Computed values

Q: What does DFT-r2SCAN give for NiBN (space group P-3m1, trigonal)?
A: The unit cell volume is 52.38 Å³, the number of formula units Z is 2 and the volume per atom is 8.730 Å³.

Q: What does r2SCAN+U+rVV10 give for AuCr2SbO4 (space group P3)?
A: The unit cell volume (72 atoms) is 987.1 Å³ and the volume per atom is 13.71 Å³.

Task: estimate the DFT-PBEsol result for CdHgS2 (space group P3m1, trigonal).
Answer: unit cell volume 100.7 Å³ and number of formula units Z 1

Task: estimate the SCAN result for ordered Ga0.2Al0.8P0.2As0.8 (space group R3m, rhombohedral).
Answer: unit cell volume (hexagonal axes) 668.7 Å³ and number of atoms in the cell 30

Q: What does DFT-r2SCAN give for Sn3Ga2Ca3O12 (space group I41/acd, tetragonal)?
A: The unit cell volume is 2054 Å³, the number of formula units Z is 8 and the volume per atom is 12.84 Å³.

Q: What does HSEsol give for Cu3PtNi2 (space group P3m1)?
A: The unit cell volume is 72.50 Å³ and the number of atoms in the cell is 6.

Q: What does DFT-PBEsol give for BaMn2Bi2O (space group P4/mmm)?
A: The unit cell volume (6 atoms) is 136.3 Å³ and the volume per atom is 22.71 Å³.

Task: estimate the SevenNet-0 (machine-learned potential) result for Rb2YAuCl6 (space group Fm-3m).
Answer: unit cell volume 1253 Å³, number of formula units Z 4 and volume per atom 31.33 Å³

Task: estimate the r2SCAN+U result for MnSrO2 (space group P3m1, trigonal).
Answer: unit cell volume 62.52 Å³, number of atoms in the cell 4 and volume per atom 15.63 Å³

Task: estimate the vdW-DF-cx result for In2NP (space group P-3m1, trigonal).
Answer: unit cell volume 66.69 Å³ and number of formula units Z 1

Task: estimate the DFT-PBEsol result for L12 Fe3Pt (space group Pm-3m).
Answer: unit cell volume 49.54 Å³, number of formula units Z 1 and volume per atom 12.39 Å³

Task: estimate the DFT-PBEsol result for In5GaN6 (space group P3m1).
Answer: unit cell volume 177.6 Å³, number of atoms in the cell 12 and volume per atom 14.80 Å³